Computed values

PBEsol+DMFT gives orthorhombic TiInSn (Cmcm) an electronic heat capacity coefficient γ of 6.378 mJ/(mol K²). PBEsol+DMFT predicts that tetragonal Hf5Ru (P4/mmm) (cell parameters taken from Nb5Ru) has an electronic heat capacity coefficient γ of 18.930 mJ/(mol K²). PBEsol+DMFT gives tetragonal CaFeSb2 (P4/nmm) (under 2 GPa pressure) an electronic heat capacity coefficient γ of 11.072 mJ/(mol K²). PBEsol+DMFT gives the (001) surface plane of cubic VAl12 (Im-3) (7.5 Å thick) an electronic heat capacity coefficient γ of 32.97 mJ/(mol K²). PBEsol+DMFT gives orthorhombic PtNiB2 (Pmn21) an electronic heat capacity coefficient γ of 3.200 mJ/(mol K²). PBEsol+DMFT gives tetragonal VIr5 (P4/mmm) an electronic heat capacity coefficient γ of 13.554 mJ/(mol K²). PBEsol+DMFT predicts that tetragonal V5Se2 (I4/mmm) has an electronic heat capacity coefficient γ of 19.229 mJ/(mol K²). PBEsol+DMFT gives orthorhombic Mo3NP (Cmcm) (cell parameters taken from Cr3NP) an electronic heat capacity coefficient γ of 7.205 mJ/(mol K²). PBEsol+DMFT predicts that tetragonal Ti4Ta4SeS3 (I4mm) has an electronic heat capacity coefficient γ of 16.90 mJ/(mol K²). PBEsol+DMFT gives GdCo2Ge2 (I4/mmm) an electronic heat capacity coefficient γ of 9.160 mJ/(mol K²). PBEsol+DMFT gives WTiCo8Al2 (P3m1) an electronic heat capacity coefficient γ of 72.78 mJ/(mol K²). PBEsol+DMFT gives a (010) slab of Ir2Pt (thickness ≈ 12 Å, Co substituted for the outermost Ir) an electronic heat capacity coefficient γ of 25.320 mJ/(mol K²).